Computed values

Calculations on Na3PaNp2Te6 (C2/m) with r2SCAN+rVV10 yield a formation energy of -1.24 eV/atom.
Calculations on Y2CuZn3Al4 (P-4m2) with r2SCAN meta-GGA yield a formation energy of -0.43 eV/atom.
With r2SCAN meta-GGA, we obtain for YPb2 (Cmcm) a formation energy of -0.51 eV/atom. As measured, YPb2 (phase not stated) has a formation enthalpy of -111.7 kJ/mol (direct isoperibol calorimetry).
Calculations on Ca5MnBr12 (C2/m) with r2SCAN+U+rVV10 yield a formation energy of -2.12 eV/atom.
Calculations on TiVB2 (C2/m) (4 + 4 superlattice) with r2SCAN meta-GGA yield a formation energy of -0.87 eV/atom.
Calculations on La2Ni3Zn2 (C2/m) with r2SCAN meta-GGA yield a formation energy of -0.29 eV/atom.
With r2SCAN meta-GGA, we obtain for Ru2Pt3 (R-3m) a formation energy of -0.01 eV/atom.
Calculations on CaZn3O4 (Cm) with B3LYP yield a formation energy of -1.98 eV/atom.
Calculations on NbIrGa (P-62m) with r2SCAN meta-GGA yield a formation energy of -0.64 eV/atom.
Calculations on theta-Ni2Si (P63/mmc) with LAK (remark: doubtful: it includes the strain energy of another functional's geometry) yield a formation energy of -0.35 eV/atom. In the lab, Ni2Si (anti-PbCl2 type, low-temperature form, Pnma) shows a formation enthalpy of -132 kJ/mol (298 K).
Calculations on Nb2MoIrO8 (Imm2) with DFT-LDA (remark: doubtful: it includes the strain energy of another functional's geometry) yield a formation energy of -2.38 eV/atom.
With r2SCANh, we obtain for TaCd8GaSn4Ge2P16 (I-4) (no spin) a formation energy of -0.20 eV/atom.
Calculations on NaInW2O8 (P2/c) with PBE0 yield a formation energy of -2.08 eV/atom.
Calculations on TaNb6 (I4/mmm) with HSE06 hybrid DFT yield a formation energy of 0.00 eV/atom.
With r2SCAN meta-GGA, we obtain for ReP3 (Pnma) a formation energy of -0.41 eV/atom.
With N12, we obtain for Ru4FeGa5 (P4/mmm) (remark: doubtful: it includes the strain energy of another functional's geometry) a formation energy of -0.40 eV/atom.
With r2SCAN meta-GGA, we obtain for FeInSi2 (Cmcm) a formation energy of 0.09 eV/atom.
Calculations on NH4K3Na3Tl3Be4InAlF22 (P1) with r2SCAN+rVV10 yield a formation energy of -2.80 eV/atom.
With BEEF-vdW, we obtain for NbPd2 (Cmcm) (remark: doubtful: it includes the strain energy of another functional's geometry) a formation energy of -0.34 eV/atom.
Calculations on Na2CePrSe4 (P2/m) with r2SCAN+rVV10 yield a formation energy of -1.95 eV/atom.
With HSE06 hybrid DFT, we obtain for K5AuBi2 (R-3m) a formation energy of -0.46 eV/atom.
With r2SCAN meta-GGA, we obtain for CuIrO2 (P63/mmc) a formation energy of -0.56 eV/atom.
With r2SCAN+rVV10, we obtain for La5GaSe8 (I-4) a formation energy of -2.12 eV/atom.
Calculations on TcC5O5Br (Pnma) with r2SCAN+rVV10 yield a formation energy of -0.79 eV/atom.
With DFT (PBEsol), we obtain for YAgSn2S4 (P2/m) a formation energy of -0.84 eV/atom.
Calculations on Ti3C2 (Fddd) with r2SCAN meta-GGA yield a formation energy of -0.90 eV/atom.
With HSE06 hybrid DFT, we obtain for W2CrSi2C5 (P3m1) a formation energy of 0.40 eV/atom.
Calculations on Na2Sr2(O2)3 (I213) with r2SCAN meta-GGA yield a formation energy of -1.67 eV/atom.
With AM05, we obtain for Pd3Au3In2 (Pmmm) (remark: doubtful: it includes the strain energy of another functional's geometry) a formation energy of -0.37 eV/atom.
With MS-PBEl, we obtain for Ti2TaAl5 (Pmmm) a formation energy of -0.37 eV/atom.
With r2SCAN meta-GGA, we obtain for PdPt4Zn5 (P4/mmm) a formation energy of -0.63 eV/atom.
Calculations on eta-Ti3N2 (R-3m) with DFT (PBEsol) yield a formation energy of -1.65 eV/atom.